Calculated properties

compound  space group  functional  remark  result
CuGe₂P₃  Cc, no. 9  HSE06 + spin-orbit coupling  -  σ/τ (undoped, 300 K) 6.3e-06 ×10¹⁸ per Ω m s; σ/τ (undoped, 600 K) 0.0097 ×10¹⁸ per Ω m s; σ/τ (undoped, 900 K) 0.15 ×10¹⁸ per Ω m s
ZnTeO₃  Pbca, no. 61  r2SCAN meta-GGA  -  incompressibility 57 GPa
CuC₂N₂S₂  P1̄, no. 2  LDA+U  not the ground state  total magnetic moment per atom 0.14 Bohr magnetons per atom
KNpGeBr₆  P3̄1c, no. 163  r2SCAN+rVV10  -  computed band-gap energy 1.91 eV